Calculated properties

hexagonal GaV$_{2}$Ge (P6$_{3}$/mmc, hexagonal) / r2SCAN+SOC / unit cell volume 124.9 Å³ / number of atoms in the cell 8
PbSi2Ge3 (Cm) / MACE-MPA-0 (machine-learned potential) / unit cell volume (24 atoms) 590.2 Å³ / volume per atom 24.59 Å³